formula & space group & theory & result \\
\hline
VO(OH) & Cmc21 & r2SCAN+D4 & unit cell volume (Z = 4) 145.8 Å³ \\
Rh$_2$Pt$_3$ & R-3m & DFT (PBEsol) & unit cell volume (hexagonal axes) 216.4 Å³; number of atoms in the cell 15 \\
KY$_2$Bi$_{20}$Cu$_{12}$O$_{24}$Se$_{10}$ & P4mm & r2SCAN+rVV10 & unit cell volume (69 atoms) 1213 Å³ \\
La6Pt4Sn3 & I4/mcm & r2SCAN meta-GGA & unit cell volume 1452 Å³; number of formula units Z 4 \\
W7Re & C2/m & GFN1-xTB (tight binding) & unit cell volume (16 atoms) 272.1 Å³ \\
hexagonal Ni$_2$P & - & PBE+D3 & unit cell volume 97.11 Å³; number of atoms in the cell 9 \\
PdAuRe$_2$N$_4$ & Pmmm & r2SCAN meta-GGA & unit cell volume (8 atoms) 114.5 Å³ \\
Y$_4$CGa$_2$ & I4/mmm & r2SCAN meta-GGA & unit cell volume (Z = 2) 337.1 Å³; volume per atom 24.08 Å³ \\
PbOsPAs & P3m1 & DFT (PBEsol) & unit cell volume 94.55 Å³; number of formula units Z 1; volume per atom 23.64 Å³ \\
ScInN2 & P4/nmm & SOGGA11 & unit cell volume (8 atoms) 97.00 Å³ \\
La$_2$Ti$_2$O$_7$ & Cmc2$_1$ & r2SCAN+rVV10 & unit cell volume 551.8 Å³; number of formula units Z 4 \\
Mg$_2$PuIrO$_8$ & Cmmm & r2SCAN meta-GGA & unit cell volume 275.3 Å³; number of formula units Z 2 \\
Li$_2$MgZnAs$_2$ & P-4m2 & DFT (PBEsol) & unit cell volume (6 atoms) 108.9 Å³; volume per atom 18.15 Å³ \\
Ge$_2$SnTiO$_6$ & P4/mmm & AM05+U & unit cell volume (Z = 1) 122.8 Å³; volume per atom 12.28 Å³ \\
2H-WSe$_2$ & - & rev-vdW-DF2 & unit cell volume 123.7 Å³; number of atoms in the cell 6; volume per atom 20.61 Å³ \\
BaSrHgSb2 & P3m1 & DFT (PBEsol) & unit cell volume 172.6 Å³; number of formula units Z 1; volume per atom 34.53 Å³ \\
NbAgCo$_4$ & F-43m & PET-OMat-S (machine-learned potential) & unit cell volume 307.1 Å³; number of formula units Z 4 \\
Mg$_5$ZrPd$_3$Zn$_3$ & Imm2 & PET-OMat-S (machine-learned potential) & unit cell volume 415.5 Å³; number of atoms in the cell 24; volume per atom 17.31 Å³ \\
Y$_2$N & R-3m & r2SCAN-L & unit cell volume (hexagonal axes, 18 atoms) 375.9 Å³; volume per atom 20.88 Å³ \\
PtAu$_2$Cu$_9$ & P-3m1 & EAM (force field) & unit cell volume (12 atoms) 151.5 Å³ \\
Zr$_3$Ti$_3$AgIn & R3 & DFT (PBEsol) & unit cell volume (hexagonal axes) 454.1 Å³; number of atoms in the cell 24 \\
Zr$_3$Ti$_2$N$_5$ & I4/mmm & DFT (PBEsol) & unit cell volume 218.6 Å³; number of formula units Z 2 \\
HfTaW$_4$ & Cmmm & r2SCAN meta-GGA & unit cell volume (Z = 2) 203.2 Å³ \\
Y$_3$RuI$_3$ & P2$_1$/m & r2SCAN+rVV10 & unit cell volume 441.6 Å³; number of atoms in the cell 14; volume per atom 31.54 Å³ \\
Ti3Ta3Al2C4 & P3m1 & DFT (PBEsol) & unit cell volume (12 atoms) 153.9 Å³ \\
TiTa$_5$ & P2/m & EAM (force field) & unit cell volume 107.7 Å³; number of formula units Z 1 \\
BiAsO$_4$ & P3$_1$21 & DFT (PBE) & unit cell volume (Z = 3) 314.6 Å³; volume per atom 17.48 Å³ \\
Li$_4$LuSc$_3$C$_2$O$_4$ & C2/m & r2SCAN meta-GGA & unit cell volume 596.4 Å³; number of formula units Z 4 \\
Y$_4$IrSe$_3$ & Cmmm & DFT (PBEsol) & unit cell volume 375.8 Å³; number of atoms in the cell 16; volume per atom 23.49 Å³ \\
SnGe$_2$ & C2/m & PBE+D3 & unit cell volume 334.3 Å³; number of atoms in the cell 12 \\
C$_6$H$_8$Cl$_2$N$_2$Pd & P2/c & rVV10 & unit cell volume 428.8 Å³; number of atoms in the cell 38; volume per atom 11.28 Å³ \\
Rb$_2$Li$_2$CaZnSe$_4$ & C222 & r2SCAN meta-GGA & unit cell volume (20 atoms) 554.2 Å³ \\